Computed values

At the r2SCAN level, Mo₃WC₄ [Pmm2] shows a cell volume of 82.87 Å³ and a number of formula units Z of 1.
At the r2SCAN level, Al₁₆Pd₇Ti₆ [I4mm] shows a cell volume (Z = 2) of 908.3 Å³ and a volume per atom of 15.66 Å³.
According to r2SCAN, Ga₂ScY₂LuSb₂O₁₄ [C2/m] has a cell volume (44 atoms) of 513.9 Å³.
At the r2SCAN level, SrO₂ [I4/mmm] shows a cell volume (Z = 2) of 83.55 Å³.
According to r2SCAN+SOC, half-Heusler PtMgSb [F-43m] has a cell volume of 248.2 Å³, a number of atoms in the cell of 12 and a volume per atom of 20.68 Å³.
According to PBEsol, SnGe₃S₈ [C2] has a cell volume of 589.7 Å³ and a number of formula units Z of 2.
According to PBEsol, Mn₃B₄ [Immm] has a cell volume of 108.2 Å³, a number of atoms in the cell of 14 and a volume per atom of 7.726 Å³.
According to PBEsol, ZnNaP [P4/nmm] has a cell volume of 110.0 Å³, a number of formula units Z of 2 and a volume per atom of 18.33 Å³.
According to PBEsol, SnTiPb₂O₆ [P4/mmm] has a cell volume (10 atoms) of 128.1 Å³.
At the PBEsol level, Hf₂AlKO₆ [Amm2] shows a cell volume of 273.0 Å³ and a number of atoms in the cell of 20.
According to HSE06, SrAg3Ga2 [P6/mmm] has a cell volume (Z = 1) of 128.2 Å³ and a volume per atom of 21.36 Å³.
According to LDA, CuS [Pmmn] has a cell volume of 58.19 Å³ and a number of formula units Z of 2.
According to HSE06, cubic Laves phase Al₂Yb has a cell volume of 506.9 Å³ and a number of formula units Z of 8.
At the r2SCAN+rVV10 level, ScCu2Al [Fm-3m] shows a cell volume (Z = 4) of 231.5 Å³.
At the PET-OMAD-S (machine-learned potential) level, Nb₃TaSbN₃ [Cm] shows a cell volume of 225.1 Å³ and a number of atoms in the cell of 16.
According to PBEsol, MgHgSe₂ [P6₃mc] has a cell volume of 220.6 Å³ and a number of atoms in the cell of 8.
According to r2SCAN+SOC, YC [Cmcm] has a cell volume (8 atoms) of 129.5 Å³ and a volume per atom of 16.19 Å³.
At the PBE level, AlIn₃P₂As₂ [Cm] shows a cell volume of 421.0 Å³ and a number of formula units Z of 2.
According to PET-OMat-S (machine-learned potential), Al₂Ni₂Y [I4/mmm] has a cell volume (Z = 4) of 328.6 Å³.
According to r2SCAN+rVV10, Rb₂As₃ [Fmmm] has a cell volume of 1379 Å³ and a number of formula units Z of 8.
At the r2SCAN level, NiK₂F₆ [Fm-3m] shows a cell volume (36 atoms) of 519.5 Å³.
According to MACE-MPA-0 (machine-learned potential), SiGe₇ [Pmm2] has a cell volume of 368.2 Å³, a number of formula units Z of 2 and a volume per atom of 23.01 Å³.
According to PET-MAD-S 1.6 (machine-learned potential), Zn₁₀SSe₈Te [Cm] has a cell volume of 917.4 Å³ and a number of formula units Z of 2.
At the r2SCAN level, AgRb₅As₂ [R-3m] shows a cell volume (hexagonal axes) of 870.7 Å³, a number of atoms in the cell of 24 and a volume per atom of 36.28 Å³.
According to r2SCAN+rVV10, Li₅KO₃ [P4/nmm] has a cell volume (18 atoms) of 172.4 Å³ and a volume per atom of 9.580 Å³.
According to PBEsol, Hg4STe3 [P-43m] has a cell volume of 257.6 Å³, a number of formula units Z of 1 and a volume per atom of 32.20 Å³.
According to MACE-MPA-0 (machine-learned potential), Ni3Cu3Sn2 [Pmm2] has a cell volume of 108.8 Å³, a number of atoms in the cell of 8 and a volume per atom of 13.60 Å³.
At the r2SCAN level, orthorhombic KSCN shows a cell volume (Z = 4) of 335.5 Å³.
At the r2SCAN level, AlAgKF₆ [C2] shows a cell volume (18 atoms) of 283.1 Å³.
At the r2SCAN level, Au₄BaSb₂ [R-3m] shows a cell volume (hexagonal axes, 21 atoms) of 519.3 Å³ and a volume per atom of 24.73 Å³.
According to r2SCAN, Ta₄CN₄ [I4/m] has a cell volume (18 atoms) of 207.0 Å³ and a volume per atom of 11.50 Å³.
At the vdW-DF3-opt1 level, SrZn2Si2N [Fmmm] shows a cell volume (Z = 4) of 406.1 Å³.